| Formula | Symmetry | Case | Theory | Calculated energy band gap [eV] | measured |
|---|---|---|---|---|---|
| PbZn5S4Te2 | R3 | - | SCAN | 2.3 | - |
| BiHgInS4 | Imma | - | HSE | 1.0 | - |
| PdRh$_2$Te$_6$ | No. 162 | - | HSE | 0.0 | - |
| K$_2$Sc$_2$Sb$_2$S | No. 139 | - | r2SCAN+rVV10 | 0.0 | - |
| aluminum nitride | No. 160 | uniaxial strain ε = -0.8% along [0001] | HSE | 5.1 | unstrained AlN (phase not stated): band gap 6.2 eV (298 K, second group's measurement, ±0.1 eV, optical absorption) |
| MgMn$_2$S$_4$ | No. 10 | - | HSE | 1.2 | - |
| LiMgPO4 | R3 | - | r²SCAN | 5.8 | - |
| LiCuCdF$_6$ | No. 163 | - | HSE | 3.8 | - |
| Ba6ZrSe5S3 | Fmm2 | - | CAM-B3LYP | 5.6 | - |
| MgLa3N | Pmmm | -3% biaxial strain in the (010) plane | HSE | 0.0 | - |